Calculated properties

TlBaPb2Cl8 (Pmmm) by HSE06 → calculated minimum direct energy gap 0.90 eV, calculated E_g (with SOC) 0.82 eV
InAl2N3 (Cmc2_1, orthorhombic) by r2SCAN → bulk modulus 186 GPa
AgBi3O2(PO4)2 (P1), interstitial Bi by r2SCAN with HSE06 band edges (remark: further charges may be stable) → (+3/+1) CTL above the VBM 2.19 eV, (+3/+1) CTL below the CBM 1.53 eV
CeWO4 (C2/c, monoclinic) by PBEsol → average DOS within approximately ±0.4 eV of the Fermi level 1.449 states/eV per atom, spin polarization around the Fermi energy 45.21 %, maximum site-projected spin moment 0.551 Bohr magnetons
Pb2Cd2S3Te (Cm), +1.6% uniaxial strain along [010], other dimensions held by HSE06 → lowest zone-center optical phonon frequency (negative if imaginary) -58.92 cm-1
ZnZrO3 (R-3, rhombohedral) by PBEsol → lowest zone-center optical phonon frequency (negative if imaginary) 122.4 cm-1, orientationally averaged electronic relative permittivity ε_r,∞ 4.992, long-wavelength index of refraction (isotropic average) 2.234, Δn (n_e − n_o) -0.155
SnSb4O12 (I4/mmm, tetragonal) by r2SCAN → bulk modulus 163 GPa
monoclinic WO3 (P2_1/c, monoclinic), uniaxial strain ε = +1% along [010] by PET-MAD-S 1.6 (machine-learned potential) → lowest zone-center optical phonon frequency (negative if imaginary) 23.61 cm-1
TiNb5Ga2C2 (Amm2, orthorhombic) by PBEsol → bulk modulus 201 GPa
calcium ferrite-type CaAl2O4 (Pnma), (101) surface by r2SCAN+rVV10 → γ_surf 2.0 J/m2
Nb5Pt4Zn (P4/mmm, tetragonal) by r2SCAN → E_f -0.6 eV/atom
Bi2SOTe (I-4m2, tetragonal) by SevenNet-l3i5 (machine-learned potential) → E_mix (ref. Bi2O2Te and Bi2S2Te, both I4/mmm) 165.8 meV atom⁻¹
I4/mcm Pt3Ge(101) on P-3m1 BaMg2Sb2(0001) by r2SCAN+rVV10 → minimum interfacial distance 2.58 Å, interface dipole (ID) 1.83 eV
LaY2In3 (P4/mmm) by PBEsol → lowest zone-center optical phonon frequency (negative if imaginary) 68.61 cm-1
rhombohedral Dy2Zn17 by r2SCAN → orbital-resolved DOS at E_F for Dy 5d (eV⁻¹ per Dy atom) 0.64, orbital-resolved DOS at E_F for Zn 3d (eV⁻¹ per Zn atom) 0.005
Sr2RhZn (Amm2, orthorhombic) by r2SCAN → average volume of strontium atoms by Bader partitioning 22.8 Å3, average volume of rhodium atoms by Bader partitioning 38.0 Å3, average volume of zinc atoms by Bader partitioning 29.8 Å3
ZrWSe4 (P2/m, monoclinic), lattice fixed to that of ZrTiSe4 by rVV10 → lowest zone-center optical phonon frequency (negative if imaginary) 40.96 cm-1
K2RuCl2F4 (C2/m, monoclinic) by r2SCAN → E_f -2.2 eV/atom
Nd2Te5 (Cmcm, orthorhombic) by r2SCAN+rVV10 → modulus of elasticity in shear 25 GPa, E-modulus 65 GPa
NaCeTeS (R3m, rhombohedral) by r2SCAN+rVV10 → per-atom electron population of the occupied Ce(5d) states 1.8, per-atom electron population of the occupied Ce(4f) states 1.2, cerium 4f band centre (filled states only, valence band top at zero) -0.22 eV, per-atom electron population of the occupied Te(5s) states 1.7, tellurium 5s band centre (filled states only, valence band top at zero) -10.62 eV, per-atom electron population of the occupied Te(5p) states 4.7
La6CoRh2Au (R3) by r2SCAN → V/N 30 A^3/atom
BaY2O4 (Fd-3m, cubic), (110) in-plane biaxial strain of +2.25% by PBEsol → lowest zone-center optical phonon frequency (negative if imaginary) 101.1 cm-1, average κ_L at 300 K 6.888 W/(m K), lattice thermal conductivity (κ_xx + κ_yy + κ_zz)/3 at 300 K with one isotope per element 6.900 W/(m K) [observed: unstrained BaY2O4 (orthorhombic, Pnma): thermal conductivity 3.1 W/(m K) (298 K)]
CdZn3Se4 (P-43m, cubic), positive charge carriers (holes) by HSE06 + SOC → maximum power factor divided by relaxation time at 300 K 7.0 ×10¹⁰ W/(m K² s), maximum power factor divided by relaxation time at 600 K 24 ×10¹⁰ W/(m K² s), maximum power factor divided by relaxation time at 900 K 51 ×10¹⁰ W/(m K² s)
LaYPd2As2 (P-3m1, trigonal) by r2SCAN → E_f -1.3 eV/atom